First-principles data

* GdBi3O4Cl4 (Pmm2): r²SCAN+rVV10 net spin moment 0.00 μB/atom
* Ni2Si2Y (I4/mmm): r2SCAN C_abs/V of a small sphere in water (400–700 nm) 22 μm²/μm³, C_abs/V of a small sphere in water (700–1350 nm) 7.2 μm²/μm³
* C16H30N2O4 (C2): r²SCAN+rVV10 modulus of rigidity (G) 5.5 GPa, Young's modulus E 14.0 GPa, Poisson ratio 0.28, crystal density 1.23 g cm⁻³, bulk modulus B 10.5 GPa, elastic anisotropy (universal index) 2.2
* Mo2Se3S (P3m1), holes: r²SCAN with spin–orbit coupling (remark: The undoped crystal's own electrons and holes change the coefficient by 10 μV/K or more up to 10¹⁹ per cm³ at 900 K, and the second set's often at heavier doping and lower temperature too. Those values hang on the gap, and on giving electrons and holes the same relaxation time. r2SCAN usually makes a gap too narrow. HSE06 gives these bands a gap of 1.19 eV) highest power factor normalised by the relaxation time at 600 K with a Seebeck coefficient of magnitude no less than 100 microvolts per K 10 ×10¹⁰ W/(m K² s)
* Na2Sn3Zn (Cm): r2SCAN average QTAIM atomic volume of Na 10.7 Å^3, average QTAIM atomic volume of Zn 23.3 Å^3, average QTAIM atomic volume of Sn 37.4 Å^3
* Br6CdCsSc (P312): HSE06 (remark: without LO-TO splitting) highest-frequency Γ mode without LO–TO splitting 254 cm-1
* MoRb4S4 (P-43m), +2.4% shear, axes [110] and [001]: PBEsol (remark: doubtful: the gap is so narrow that the bands may be inverted) electron effective mass 0.93 m_e
* Bi2IrMnO8 (Cmmm): HSE06 calculated band gap E_g 0.00 eV
* AlBi2IS4 (C2/m), +2% (001) biaxial strain: LDA V/N 24.8 Å³ per atom
* Cs2NbSeCl5 (I4mm): PBEsol electron effective mass 1.96 m_e
* Pnma YFeO3(001)/F-43m AlP(110) stack: r²SCAN+rVV10 work of interfacial separation 2.00 J m⁻², shortest film–substrate distance 1.80 angstrom, interface dipole potential -1.68 eV
* sodium uranate(V) (Pnma): r²SCAN+U average phonon frequency of the Na atoms 165 cm-1, average phonon frequency of the U atoms 153 cm-1, average phonon frequency of the O atoms 342 cm-1
* As2P2Zr7 (Imm2): r2SCAN worst-axis ρ_0λ 46.9 ×10⁻¹⁶ Ω m²
* In2PbTe4Th (P2/m): r²SCAN+rVV10 VB1–VB2 splitting 0.98 eV
* BaGaAl (P4/nmm), (100) surface, 11.1 Å film: optB88-vdW WF 2.95 eV
* CoFe7 (Immm): r2SCAN V/N 11.6 Å³ per atom
* Al6P2AsSb3 (P3m1): r2SCAN lowest ω_opt(Γ) (< 0 if imaginary) 39.19 cm-1, average lattice thermal conductivity at 300 K 24.04 W/(m K), 300 K lattice thermal conductivity (LTC) transverse to the c axis 29.67 W/(m K), mean phonon thermal conductivity κ_ph at 300 K, excluding phonon-isotope scattering 24.33 W/(m K)
* GaSiZn4 (Pmmm): r²SCAN+SOC heat of formation 0.19 eV/atom
* rubidium hexafluoroniobate(V) (R-3): r2SCAN rms vibrational amplitude of rubidium along a single axis at T = 0 K 0.057 angstrom, rms vibrational amplitude of niobium along a single axis at T = 0 K 0.045 angstrom, rms vibrational amplitude of fluorine along a single axis at T = 0 K 0.079 angstrom
* As2BaCu6 (P4/mmm), P_As, 1/8 substitution: PBEsol ΔE_sub -0.25 eV
* Sc6GaP2Se3 (C2/m): r2SCAN single-crystal elastic constant C44 80.1 GPa, single-crystal elastic constant C55 51.8 GPa, single-crystal elastic constant C66 45.1 GPa, single-crystal elastic constant C15 13.9 GPa, single-crystal elastic constant C25 -8.6 GPa, single-crystal elastic constant C35 -6.9 GPa
* As4CsF13 (I-4): r2SCAN (remark: signs depend on the cell's orientation) ionic contribution to the electro-optic coefficient r63 -12.6 pm/V, ionic contribution to the electro-optic coefficient r13 -12.0 pm/V, ionic contribution to the electro-optic coefficient r51 -6.59 pm/V, ionic contribution to the electro-optic coefficient r41 -1.44 pm/V
* C3Ca3N3Rh (P6_3/m): r2SCAN bulk modulus K 70 GPa
* Ca2FeO6Pt (P2_1/c): r²SCAN+U principal EFG component V_zz at the Ca site -2.28 ×10²¹ V/m², Ca-site field-gradient asymmetry parameter 0.21, abs(C_Q) for Ca 2.25 MHz, position of the highest-frequency peak in the calcium NQR spectrum 0.479 MHz, principal EFG component V_zz at the Fe site -1.11 ×10²¹ V/m², Fe-site field-gradient asymmetry parameter 0.75